{"compound": "CaAl2SiO6", "space_group": "Cc", "system": "Al on Ca's site, in the growth that favours it most", "method": "r2SCAN with HSE06 band edges", "formation energy with Fermi level in mid gap [eV]": 1.47}
{"compound": "HgBiKS3", "space_group": "P21/m, monoclinic", "method": "hybrid DFT (HSE06)", "computed band gap [eV]": 2.46}
{"compound": "double perovskite Cs2NaFeCl6", "space_group": "Fm-3m", "method": "DFT (PBE)", "remark": "in its own antiferromagnetic order", "magnetic moment [μB/atom]": 0.00}
{"compound": "Pt3Ir2Co5", "space_group": "P3m1", "method": "v2-sregTM", "computed band gap [eV]": 0.00}
{"compound": "SrIn2Ge", "space_group": "P4/mmm", "method": "hybrid DFT (HSE06)", "computed band gap [eV]": 0.00}
{"compound": "Cu4Au5Ge(1 0 1) surface", "space_group": "P4/mmm, tetragonal", "system": "6.1 Å slab", "method": "DFT (PBEsol)", "work function [eV]": 4.70}
{"compound": "RbKSiTeS2", "space_group": "C2/m", "method": "r2SCAN+rVV10", "hole mass (at 10° from the normal to the bc plane) [m_e]": 1.3, "hole mass (along b) [m_e]": 1.4, "hole mass (at 10° from c) [m_e]": 7.7}
{"compound": "beta-Ga2O3", "space_group": "C2/m, monoclinic", "system": "Fe_{Ga}–H_{i} complex", "method": "hybrid DFT (HSE06)", "remark": "shallow levels aren't counted", "highest stable charge [e]": 2, "lowest stable charge [e]": 0}
{"compound": "Ga4In4SeTe7", "space_group": "Pm, monoclinic", "method": "HSE06+D3(BJ)", "computed widest gap near the Fermi level [eV]": 0.947, "computed gap between filled and empty levels [eV]": 0.947}
{"compound": "Mn8Si2B3", "space_group": "Pmmn, orthorhombic", "method": "DFT (r2SCAN)", "field gradient Vzz (Si) [×10²¹ V/m²]": 3.75, "field gradient's asymmetry (Si)": 0.41}
{"compound": "Zr2HfNbSe8", "space_group": "C2/m", "system": "+2% biaxial strain in the (100) plane", "method": "rVV10", "lowest optical phonon at the zone centre (negative if imaginary) [cm⁻¹]": 51.85}
{"compound": "Co2Ga", "space_group": "I4/mmm", "system": "double counting: fixed, bands: pbesol, kelvin: 600", "method": "PBEsol+DMFT at 600 K with a fixed double counting", "magnetic ions' share of the states at the poorer edge of the gap by DMFT, taken as 0 if there is no gap or a wide band sets it [%]": 0.00}
{"compound": "HfO2", "space_group": "R-3, rhombohedral", "method": "r2SCAN, harmonic", "lowest optical phonon at Γ (negative if imaginary) by r2SCAN [cm⁻¹]": 94, "highest phonon at Γ without the LO shift by r2SCAN [cm⁻¹]": 752, "lowest phonon among the waves that double the cell (negative if imaginary) by r2SCAN [cm⁻¹]": 50, "most imaginary phonon (negative, or 0 if there is none) by r2SCAN [cm⁻¹]": 0, "top of the phonon spectrum by r2SCAN [cm⁻¹]": 767, "mean phonon frequency by r2SCAN [cm⁻¹]": 361, "lab value": "HfO2 (monoclinic, P21/c): highest zone-centre phonon 774 cm⁻¹ (highest Raman-active mode, Raman spectroscopy)"}
{"compound": "CuAuF5", "space_group": "C2/c", "method": "r2SCAN+rVV10", "computed band gap [eV]": 1.52}
{"compound": "SnAlAu6", "space_group": "C2/m, monoclinic", "method": "DFT (r2SCAN)", "resistivity times mean free path along worst axis [×10⁻¹⁶ Ω m²]": 14.5}
{"compound": "IrRu2Ti4", "space_group": "P-1, triclinic", "method": "PET-OMat-S (machine-learned potential)", "shear modulus (Hill average) [GPa]": 89.31, "Young's modulus (Hill average) [GPa]": 232.0, "highest zone-centre vibration of the computed cell [cm⁻¹]": 302.8, "energy of mixing from Ti4Ir3 and Ti4Ru3 in the R-3 structure [meV/atom]": -28.29, "Poisson's ratio (Hill average)": 0.299, "longitudinal speed of sound in a polycrystal [km/s]": 5.786}